r2SCAN+rVV10 gives ZnInAlS4 (space group P21/m) a cell volume V of 298.1 Å³ and a number of atoms in the cell of 14. GGA-PBEsol predicts that Cd3HgSe2STe (space group Cm) has a cell volume V of 460.6 Å³, a number of atoms in the cell of 16 and a volume per atom of 28.79 Å³. PET-OMAD-S (machine-learned potential) gives CdHg2Cu2Te5 (space group R3m) a cell volume V (hexagonal axes, 30 atoms) of 901.5 Å³. r²SCAN gives CaPdPtSi2 (space group I-4m2) a cell volume V (Z = 2) of 173.7 Å³.